Formula	Symmetry	System	Method	Remark	Result	lab value
half-Heusler ScNiSb	#216	P = 10 GPa	r2SCAN meta-GGA	-	orientationally averaged effective hole mass (harmonic average) 0.342 m_0	-
NaNGeO	R3m	-	vdW-DF2	-	orientationally averaged effective hole mass (harmonic average) 1.577 m_0	-
As4Sb2STe8	#12	-	r²SCAN+rVV10	doubtful: the gap is so narrow that the bands may be inverted	orientationally averaged effective hole mass (harmonic average) 0.238 m_0	-
sphalerite zinc selenide	-	-	mBJ	-	orientationally averaged effective hole mass (harmonic average) 0.399 m_0	hole mass = 0.6 m_e (zincblende, 300 K)
sodium azide	#166	P = 5 GPa	r2SCAN meta-GGA	-	orientationally averaged effective hole mass (harmonic average) 1.843 m_0	-
KAg3Li4S4	P-43m	-	DFT (PBE)	-	orientationally averaged effective hole mass (harmonic average) 0.500 m_0	-
Pb2TiSnO6	#25	-	DFT (PBE)	-	orientationally averaged effective hole mass (harmonic average) 0.571 m_0	-
ZrSiC2	P63mc	-2% biaxial strain in the (0001) plane	GLLB-SC	-	orientationally averaged effective hole mass (harmonic average) 0.734 m_0	-
BeZnS2	#115	under uniaxial strain of -0.5% in the [100] direction	DFT (PBEsol)	-	orientationally averaged effective hole mass (harmonic average) 0.431 m_0; Voigt–Reuss–Hill shear modulus 46.68 GPa; Young's modulus (Voigt–Reuss–Hill average) 119.2 GPa; E(ε) − E(0) 0.223 meV per atom; uniaxial stress (tension positive) -0.625 GPa	-
HfSiC2	#156	under biaxial strain of +0.8% in the (0001) plane	TASK	-	orientationally averaged effective hole mass (harmonic average) 1.584 m_0	-
ordered SnZrS0.5Se3.5	#156	-	DFT-LDA	doubtful: the gap is so narrow that the bands may be inverted	orientationally averaged effective hole mass (harmonic average) 0.270 m_0	-
Cu2CdSiTe4	#121	-	DFT (PBE)	doubtful: the gap is so narrow that the bands may be inverted	orientationally averaged effective hole mass (harmonic average) 0.110 m_0	-
β-lithium antimonide	-	+1.8% [001]/[110] shear strain	GLLB-SC	-	orientationally averaged effective hole mass (harmonic average) 0.314 m_0	-
wurtzite aluminum nitride	#186	under biaxial strain of -0.5% in the (10-10) plane	PBE+D4	-	orientationally averaged effective hole mass (harmonic average) 0.673 m_0; E(ε) − E(0) 0.695 meV per atom; average in-plane normal stress (+ tensile, − compressive) -2.035 GPa	-
ordered HfSn0.5Ge0.5O4	#65	under biaxial strain of -0.75% in the (010) plane	rev-vdW-DF2	-	orientationally averaged effective hole mass (harmonic average) 1.776 m_0	-
Mg2ZnO3	#12	under biaxial strain of +1.5% in the (001) plane	DFT (PBE)	-	orientationally averaged effective hole mass (harmonic average) 1.905 m_0; E(ε) − E(0) 4.290 meV per atom; average in-plane normal stress (+ tensile, − compressive) 4.852 GPa	-